Simulation summary

HSE06 gives the (10-10) surface plane of MoIr3 (P63/mmc, hexagonal) (t_film = 14.2 Å) a DOS near E_F (about ±0.2 eV) of 0.546 states/eV per atom.
r2SCAN predicts that Mg2C (Fm-3m) has a cell volume per atom of 13.3 Å^3/atom.
r2SCAN gives mullite-type PbAlO(BO3) (T/K = 600) a lattice thermal conductivity along the a axis within a single 100 nm grain of 1.8 W m-1 K-1, a phonon thermal conductivity in the b direction inside one 100 nm grain of 3.0 W m-1 K-1 and an intragranular κ_lat along the c axis (grain size 100 nm) of 2.2 W m-1 K-1.
PBEsol predicts that NiSiGe (Pmn21, orthorhombic) has a formation energy from the elements of -0.25 eV per atom.
r2SCAN gives Rb2Se3O7 (P-1, triclinic) a conduction-band effective mass 15° off the ac-plane normal of 7.4 m_e, an effective mass m_n* for electrons 14° away from [111] of 9.5 m_e and an effective mass m_n* for electrons 13° away from [10−1] of 23 m_e.
HSE06 with spin–orbit coupling gives electrons in the conduction band of CaPd(BO3)2 (R-3, rhombohedral) a Seebeck coefficient at 300 K and a carrier concentration of 1e+18 cm⁻³ of -750 μV/K, a Seebeck coefficient at 300 K and a carrier concentration of 1e+19 cm⁻³ of -551 μV/K, a Seebeck coefficient at 300 K and a carrier concentration of 1e+20 cm⁻³ of -354 μV/K and a Seebeck coefficient at 300 K and a carrier concentration of 1e+21 cm⁻³ of -165 μV/K.
HSE06 predicts that MoO2Br2 (Cc, monoclinic) has a theoretical electronic band gap of a single layer of 2.20 eV.
HSE12s gives Sc4HfZrIn2 (I4/mmm, tetragonal) a theoretical E_gap of 0.00 eV.
HSE06 gives SrTeO4 (Pbcn, orthorhombic) a theoretical E_gap of 4.44 eV.
r²SCAN with HSE06 band edges gives a magnesium-on-copper antisite in Cu2MgTiS4 (I-42m, tetragonal) (remark: further charges may be stable) a zero-phonon energy for hole capture at a centre of charge 0 of 1.68 eV, a reorganisation energy λ for hole capture by a centre of charge 0 of 0.06 eV, a vertical emission energy for radiative hole capture by the 0 state of 1.62 eV and a PL FWHM (300 K, hole capture, initial charge 0) of 0.13 eV.
PBEsol gives LiSeAsS (Pm, monoclinic) a Hill shear modulus of 22.85 GPa, a VRH Young's modulus of 56.59 GPa, a Hill-averaged Poisson ratio of 0.238, a v_L (polycrystal) of 4.044 km/s and a polycrystalline shear wave velocity of 2.369 km/s.
r²SCAN+rVV10 with HSE06 band edges gives substitutional nitrogen in Te (R-3, rhombohedral) (at the chemical potential limit most favorable to the defect) a midgap formation energy of 3.36 eV.